Calculated properties

formula, space group, functional, result
VW₃Cr₂B₄, "Amm2, No. 38", DFT (r2SCAN), unit cell volume (Z = 2) 205.4 Å³; volume per atom 10.27 Å³
TaSiTe, "P4/nmm, No. 129", rVV10, unit cell volume (6 atoms) 130.2 Å³
GdFeCo₃C, "P6/mmm, No. 191", PBE+U, unit cell volume 148.2 Å³; number of formula units Z 2
Re₄Ag, "I4/mmm, No. 139", SevenNet-l3i5 (machine-learned potential), unit cell volume (Z = 2) 157.5 Å³